* PbS(100) on top of Si(100): r2SCAN+rVV10 with HSE06 band edges valence offset (film less substrate) 0.178 eV
* BAs(110) on top of SiC₂N₄(110): r2SCAN+rVV10 with HSE06 band edges valence offset (film less substrate) 2.15 eV, conduction offset (film less substrate) -1.66 eV
* CaCN₂(01-12) on top of InSb(110): r2SCAN+rVV10 with HSE06 band edges valence offset (film less substrate) -1.54 eV, conduction offset (film less substrate) 3.22 eV
* hexagonal MoS₂(0001) on top of La₂O₂Te(103): r2SCAN+rVV10 with HSE06 band edges valence offset (film less substrate) -0.721 eV, conduction offset (film less substrate) -1.89 eV
* Pna21 ZnSiN2(100) on C2/c Nb2O5(001): r2SCAN+rVV10 with HSE06 band edges valence offset (film less substrate) 1.59 eV, conduction offset (film less substrate) 2.37 eV
* Rb₂TeCl₆(100) on top of monoclinic HfZrO₄(001) [ferroelectric hafnia (100)]: r2SCAN+rVV10 with HSE06 band edges valence offset (film less substrate) 0.840 eV, conduction offset (film less substrate) -1.80 eV
* MgSiAs₂(101) on top of AgGaS₂(101), fit 3: r2SCAN+rVV10 with HSE06 band edges (remark: this method missed its lab check) valence offset (film less substrate) 0.35 eV, conduction offset (film less substrate) -0.17 eV
* KHoS₂(10-14) on top of ZnSe(110): r2SCAN+rVV10 with HSE06 band edges (remark: 4f levels left out) valence offset (film less substrate) -0.363 eV, conduction offset (film less substrate) 0.476 eV
* SrZn₂P₂(10-11) on top of Ge(100), fit 2: r2SCAN+rVV10 with HSE06 band edges valence offset (film less substrate) -0.283 eV, conduction offset (film less substrate) 0.491 eV
* I-42d ZnCN2(110) on Pnma LaYO3(100): r2SCAN+rVV10 with HSE06 band edges valence offset (film less substrate) 0.44 eV, conduction offset (film less substrate) -1.00 eV
* cubic CdS(110) on top of Cu₂O(110), fit 2: r2SCAN+rVV10 with HSE06 band edges valence offset (film less substrate) -1.20 eV, conduction offset (film less substrate) -1.04 eV
* Au₂O₃(110) on top of LaCuOS(001): r2SCAN+rVV10 with HSE06 band edges valence offset (film less substrate) -0.556 eV, conduction offset (film less substrate) -0.912 eV
* KTbS₂(10-14) on top of TlBiS₂(10-14): r2SCAN+rVV10 with HSE06 band edges (remark: 4f levels left out) valence offset (film less substrate) -1.40 eV
* KF(100) on top of MoO₃(100): r2SCAN+rVV10 with HSE06 band edges valence offset (film less substrate) 1.60 eV, conduction offset (film less substrate) 6.80 eV
* NdRhO₃(011) on top of TiO₂(100) [P4₂/mnm]: r2SCAN+rVV10 with HSE06 band edges (remark: 4f levels left out) valence offset (film less substrate) 1.71 eV, conduction offset (film less substrate) 0.597 eV
* PrScO₃(100) on top of CuInS₂(110): r2SCAN+rVV10 with HSE06 band edges (remark: 4f levels left out) valence offset (film less substrate) -2.16 eV, conduction offset (film less substrate) 2.72 eV